Computed values

r2SCAN gives Sr₅In₂Ge (I4/mcm, tetragonal) a plasma frequency of 1.77 eV, a rms Fermi velocity of 2.50 ×10⁵ m/s, a resistivity times mean free path of 42.6 ×10⁻¹⁶ Ω m², a lowest plasma frequency of 1.07 eV, a highest plasma frequency of 2.03 eV and a resistivity times mean free path along best axis of 32.6 ×10⁻¹⁶ Ω m².
r²SCAN+rVV10 gives MgTi₄Te₈ (R3̄m, rhombohedral) a plasma frequency of 1.62 eV, a rms Fermi velocity of 2.32 ×10⁵ m/s, a resistivity times mean free path of 51.5 ×10⁻¹⁶ Ω m², a lowest plasma frequency of 0.60 eV, a highest plasma frequency of 1.94 eV and a resistivity times mean free path along best axis of 36.8 ×10⁻¹⁶ Ω m².
r²SCAN+rVV10 predicts that Y8Si3AsTe3 (R-3m) has a plasma frequency of 2.21 eV, a rms Fermi velocity of 4.45 ×10⁵ m/s, a resistivity times mean free path of 47.3 ×10⁻¹⁶ Ω m², a lowest plasma frequency of 1.89 eV, a highest plasma frequency of 2.35 eV and a resistivity times mean free path along best axis of 41.9 ×10⁻¹⁶ Ω m².
r2SCAN gives Zr₃VSe₆ (R3̄, rhombohedral) a plasma frequency of 2.75 eV, a rms Fermi velocity of 4.10 ×10⁵ m/s, a resistivity times mean free path of 26.9 ×10⁻¹⁶ Ω m², a lowest plasma frequency of 0.68 eV, a highest plasma frequency of 3.33 eV and a resistivity times mean free path along best axis of 18.3 ×10⁻¹⁶ Ω m².
r2SCAN gives Zr4PdSn (P4/mcc) a plasma frequency of 2.83 eV, a rms Fermi velocity of 2.56 ×10⁵ m/s, a resistivity times mean free path of 17.8 ×10⁻¹⁶ Ω m², a lowest plasma frequency of 2.21 eV, a highest plasma frequency of 3.76 eV and a resistivity times mean free path along best axis of 11.5 ×10⁻¹⁶ Ω m².
r2SCAN gives Sr₂Cu₃AgGe₄ (P4̄m2, tetragonal) a plasma frequency of 5.55 eV, a rms Fermi velocity of 7.72 ×10⁵ m/s, a resistivity times mean free path of 12.7 ×10⁻¹⁶ Ω m², a lowest plasma frequency of 4.76 eV, a highest plasma frequency of 5.90 eV and a resistivity times mean free path along best axis of 11.2 ×10⁻¹⁶ Ω m².
r2SCAN gives infinite-layer BaCuO₂ a plasma frequency of 0.67 eV, a rms Fermi velocity of 1.77 ×10⁵ m/s, a resistivity times mean free path of 212 ×10⁻¹⁶ Ω m², a lowest plasma frequency of 0.06 eV, a highest plasma frequency of 0.82 eV and a resistivity times mean free path along best axis of 142 ×10⁻¹⁶ Ω m².
r2SCAN gives Mg₂MnPt₃ (Cmmm, orthorhombic) a plasma frequency of 4.68 eV, a rms Fermi velocity of 7.66 ×10⁵ m/s, a resistivity times mean free path of 18.0 ×10⁻¹⁶ Ω m², a lowest plasma frequency of 3.83 eV, a highest plasma frequency of 5.74 eV and a resistivity times mean free path along best axis of 12.6 ×10⁻¹⁶ Ω m².
r2SCAN predicts that Co₅Zn₂GaB₂ (P4/mbm, tetragonal) has a plasma frequency of 3.55 eV, a rms Fermi velocity of 3.48 ×10⁵ m/s, a resistivity times mean free path of 14.6 ×10⁻¹⁶ Ω m², a lowest plasma frequency of 2.73 eV, a highest plasma frequency of 4.80 eV and a resistivity times mean free path along best axis of 8.04 ×10⁻¹⁶ Ω m².
r2SCAN predicts that Sr3LaZn4 (P4/mmm) has a plasma frequency of 3.75 eV, a rms Fermi velocity of 4.99 ×10⁵ m/s, a resistivity times mean free path of 18.6 ×10⁻¹⁶ Ω m², a lowest plasma frequency of 2.57 eV, a highest plasma frequency of 4.22 eV and a resistivity times mean free path along best axis of 15.1 ×10⁻¹⁶ Ω m².
r2SCAN gives Sc3Mg (P4/mmm) a plasma frequency of 2.68 eV, a rms Fermi velocity of 3.24 ×10⁵ m/s, a resistivity times mean free path of 24.9 ×10⁻¹⁶ Ω m², a lowest plasma frequency of 2.43 eV, a highest plasma frequency of 2.79 eV and a resistivity times mean free path along best axis of 24.4 ×10⁻¹⁶ Ω m².
r2SCAN gives Sc₂Ag₃In₃ (Pmmm, orthorhombic) a plasma frequency of 5.00 eV, a rms Fermi velocity of 5.32 ×10⁵ m/s, a resistivity times mean free path of 11.5 ×10⁻¹⁶ Ω m², a lowest plasma frequency of 4.43 eV, a highest plasma frequency of 5.71 eV and a resistivity times mean free path along best axis of 9.18 ×10⁻¹⁶ Ω m².
r²SCAN+U gives NiIrTeO₆ (P3̄1c, trigonal) a plasma frequency of 1.26 eV, a rms Fermi velocity of 1.44 ×10⁵ m/s, a resistivity times mean free path of 49.4 ×10⁻¹⁶ Ω m², a lowest plasma frequency of 0.60 eV, a highest plasma frequency of 1.48 eV and a resistivity times mean free path along best axis of 37.0 ×10⁻¹⁶ Ω m².
r2SCAN gives ScSbSe (P4/nmm, tetragonal) a plasma frequency of 5.07 eV, a rms Fermi velocity of 7.58 ×10⁵ m/s, a resistivity times mean free path of 15.4 ×10⁻¹⁶ Ω m², a lowest plasma frequency of 1.32 eV, a highest plasma frequency of 6.14 eV and a resistivity times mean free path along best axis of 10.6 ×10⁻¹⁶ Ω m².
r2SCAN predicts that HfNbGeC (P3̄m1, trigonal) has a plasma frequency of 4.27 eV, a rms Fermi velocity of 5.49 ×10⁵ m/s, a resistivity times mean free path of 15.6 ×10⁻¹⁶ Ω m², a lowest plasma frequency of 3.27 eV, a highest plasma frequency of 4.70 eV and a resistivity times mean free path along best axis of 12.8 ×10⁻¹⁶ Ω m².
r2SCAN predicts that MgRhBi2 (P-3m1) has a plasma frequency of 4.71 eV, a rms Fermi velocity of 7.29 ×10⁵ m/s, a resistivity times mean free path of 17.2 ×10⁻¹⁶ Ω m², a lowest plasma frequency of 3.31 eV, a highest plasma frequency of 5.27 eV and a resistivity times mean free path along best axis of 13.8 ×10⁻¹⁶ Ω m².